First-principles data

DFT-PBEsol predicts that BaBi2Al2O7 (R32) has a relative permittivity εr (electronic contribution, averaged over directions) of 3.661, a static refractive index n(0) averaged over directions of 1.913 and a ne − no of -0.134.

DFT (r2SCAN) predicts that tetragonal BeAg2TiSe4 (I-42m) (in the BeAg2TiS4 lattice) (remark: doubtful) has a relative permittivity εr (electronic contribution, averaged over directions) of 9.259 and a static refractive index n(0) averaged over directions of 3.043.

DFT-PBEsol gives rhombohedral Be2Mg2Se3Te (R3m) (remark: doubtful) a relative permittivity εr (electronic contribution, averaged over directions) of 5.933 and a static refractive index n(0) averaged over directions of 2.436.

DFT (r2SCAN) predicts that monoclinic Rb3Sc3TeSe5 (Cm) has a relative permittivity εr (electronic contribution, averaged over directions) of 5.944 and a static refractive index n(0) averaged over directions of 2.438.

r2SCAN+D4 predicts that AlGaS2Te (Cc) has a relative permittivity εr (electronic contribution, averaged over directions) of 5.602 and a static refractive index n(0) averaged over directions of 2.367.

DFT (r2SCAN) predicts that monoclinic Sr2La2Ag2Se5S (C2/m) has a relative permittivity εr (electronic contribution, averaged over directions) of 6.514 and a static refractive index n(0) averaged over directions of 2.552.

DFT-PBEsol predicts that orthorhombic Rb3Cu2I5 (Immm) has a relative permittivity εr (electronic contribution, averaged over directions) of 4.373 and a static refractive index n(0) averaged over directions of 2.091.

DFT-PBEsol predicts that BaCa2S3 (Immm) has a relative permittivity εr (electronic contribution, averaged over directions) of 5.171 and a static refractive index n(0) averaged over directions of 2.274.

DFT-PBEsol gives Na4ZnAs2 (R-3m) (remark: doubtful) a relative permittivity εr (electronic contribution, averaged over directions) of 6.485 and a static refractive index n(0) averaged over directions of 2.547.

DFT-PBEsol predicts that tetragonal MgCd4Se5 (I-4) (remark: doubtful) has a relative permittivity εr (electronic contribution, averaged over directions) of 7.006, a mean κ_lat (T = 300 K) of 4.819 W m⁻¹ K⁻¹, a phonon thermal conductivity κph in the plane normal to c at 300 K of 4.964 W m⁻¹ K⁻¹, a κL along the c axis at 300 K of 4.530 W m⁻¹ K⁻¹, an isotopically pure lattice thermal conductivity κ_pure at 300 K, averaged over x, y and z of 4.886 W m⁻¹ K⁻¹ and a static refractive index n(0) averaged over directions of 2.647.

r2SCAN+D4 predicts that tetragonal Mg2SiSe4 (I-42m) has a relative permittivity εr (electronic contribution, averaged over directions) of 4.604, a static refractive index n(0) averaged over directions of 2.146 and a ne − no of 0.008.

DFT (LDA) gives cubic Sr2AlNbO6 (Fm-3m) (uniaxial [111] strain of +4.5%) a relative permittivity εr (electronic contribution, averaged over directions) of 4.661, a static refractive index n(0) averaged over directions of 2.159 and a ne − no of 0.031.